At the r2SCAN+rVV10 shifted to the HSE06 gap level, Cs₂MnVSe₄ (Fddd) shows a long-wavelength refractive index of 2.18, an ε∞ of 4.77, an index of refraction n for 589 nm light of 2.62, a birefringence in the long-wavelength limit of 0.316, a birefringence at 589 nm of 1.102 and a direct absorption onset at α = 1 μm⁻¹ of 2.18 eV. According to r2SCAN shifted to the HSE06 gap, Pb₂In(PO₄)(P₂O₇) (P2₁/c) has a long-wavelength refractive index of 1.81, an ε∞ of 3.29, an index of refraction n for 589 nm light of 1.84, a birefringence in the long-wavelength limit of 0.021, a birefringence at 589 nm of 0.022 and an Abbe coefficient of 43. At the r2SCAN+rVV10 shifted to the HSE06 gap level, CsCeSeS (P6̄m2) shows a long-wavelength refractive index of 2.04, an ε∞ of 4.18, an index of refraction n for 589 nm light of 2.11, a birefringence in the long-wavelength limit of 0.067, a birefringence at 589 nm of 0.082 and an Abbe coefficient of 21. At the r2SCAN+U shifted to the HSE06 gap level, CaFe₅O₇ (Cmcm) shows a long-wavelength refractive index of 2.34, an ε∞ of 5.48, an index of refraction n for 589 nm light of 2.16, a birefringence in the long-wavelength limit of 0.206, a birefringence at 589 nm of 0.217 and a direct absorption onset at α = 1 μm⁻¹ of 1.72 eV. At the r2SCAN shifted to the HSE06 gap+SOC level, Cs₄Cd₂PbSn (Amm2) shows a long-wavelength refractive index of 3.23, an ε∞ of 10.5, an index of refraction n for 589 nm light of 3.47, a birefringence in the long-wavelength limit of 0.654, a birefringence at 589 nm of 1.327 and a direct absorption onset at α = 1 μm⁻¹ of 0.89 eV. At the r2SCAN+rVV10 shifted to the HSE06 gap level, C₁₂H₁₈O₅ (P1̄) shows a long-wavelength refractive index of 1.64, an ε∞ of 2.68, an index of refraction n for 589 nm light of 1.66, a birefringence in the long-wavelength limit of 0.144, a birefringence at 589 nm of 0.160 and an Abbe coefficient of 46. According to r2SCAN+U shifted to the HSE06 gap, CsBe₂UF₈ (R32) has a long-wavelength refractive index of 1.46, an ε∞ of 2.15, an index of refraction n for 589 nm light of 1.48, a birefringence in the long-wavelength limit of 0.009, a birefringence at 589 nm of 0.012 and an Abbe coefficient of 43. At the r2SCAN+rVV10 shifted to the HSE06 gap level, RbPuGeS₃ (P2₁/m) shows a long-wavelength refractive index of 2.47, an ε∞ of 6.10, an index of refraction n for 589 nm light of 2.69, a birefringence in the long-wavelength limit of 0.534, a birefringence at 589 nm of 0.832 and a direct absorption onset at α = 1 μm⁻¹ of 1.60 eV. At the r2SCAN+U shifted to the HSE06 gap level, alpha-SrCr₂O₄ shows a long-wavelength refractive index of 1.98, an ε∞ of 3.90, an index of refraction n for 589 nm light of 2.02, a birefringence in the long-wavelength limit of 0.070, a birefringence at 589 nm of 0.080 and an Abbe coefficient of 34. According to r2SCAN shifted to the HSE06 gap, TlCa₂TaO₆ (R3) has a long-wavelength refractive index of 2.07, an ε∞ of 4.30, an index of refraction n for 589 nm light of 2.14, a birefringence in the long-wavelength limit of 0.058, a birefringence at 589 nm of 0.063 and an Abbe coefficient of 23. At the r2SCAN shifted to the HSE06 gap level, Mn₂TiS₄ (C2/m) shows a long-wavelength refractive index of 4.25, an ε∞ of 18.0, an index of refraction n for 589 nm light of 2.61, a birefringence in the long-wavelength limit of 0.371, a birefringence at 589 nm of 0.919 and a direct absorption onset at α = 1 μm⁻¹ of 0.73 eV. At the r2SCAN shifted to the HSE06 gap+SOC level, Hf₂Pt₂InBi (I4̄2d) shows a long-wavelength refractive index of 4.10, an ε∞ of 16.8, an index of refraction n for 589 nm light of 5.36, a birefringence in the long-wavelength limit of 0.030, a birefringence at 589 nm of 0.184 and a direct absorption onset at α = 1 μm⁻¹ of 1.35 eV.